| crystal | space group | method | max. clamped EO coefficient rij [pm/V] | maximum clamped electro-optic figure of merit n³r [pm/V] | clamped (n³r/ε)_max with ε along the field [pm/V] |
|---|---|---|---|---|---|
| Mg2GaSbN4 | Pc | at 0 K, r2SCAN+rVV10 | 1.39 | 16.4 | 1.69 |